Calculated properties

Co₂FeWH [P4/mmm, no. 123] | DFT-r2SCAN | D_calc 12.55 g/cm^3 | crystal binding energy relative to isolated atoms 4.69 eV atom⁻¹ | D(E_F) 0.285 per eV per atom
Cs2MnTiBr6 [P4/mmm] | r²SCAN+U+rVV10 | V/N 31.3 Å^3/atom
Mn₂LiO₄ [Imma, no. 74] | r²SCAN+U | D_calc 4.26 g/cm^3; vs lab value: Mn2LiO4 (spinel, Fd-3m): density 4.2 g/cm³
MoNp₂O₇ [Cmcm, no. 63] | DFT-r2SCAN (remark: the magnetic order is undecided) | net magnetization 0.60 μB per atom
In2IBr [Amm2] | r²SCAN+rVV10 | electron DOS mass 0.42 mₑ | lightest principal electron mass 0.16 mₑ | electron effective mass in the heaviest direction 0.49 mₑ | energy separation to the next conduction band at the CBM 1.29 eV | hole density-of-states effective mass 0.61 mₑ | minimum eigenvalue of the hole effective-mass tensor 0.13 mₑ
PrLi₂IBr₂ [R3m, no. 160] | PBEsol, Reuss's bound at 300 K | B_R (300 K, PBEsol) 31 GPa
Li–O pair in Al₆Ga₃₀N₃₆ | VASP (PBE+U) | E_t − E_v 1.057 eV | deep-level transient spectroscopy (DLTS) peak temperature 447 K | photoluminescence (PL) transition energy 1.96 eV | radiative electron trapping coefficient 0.156 10⁻¹³ cm³/s
Pb2Hf2P3Cl3 [P-6m2] | DFT-PBE | frequency of the lowest Γ-point optical mode (negative values denote imaginary frequencies) -52.28 cm⁻¹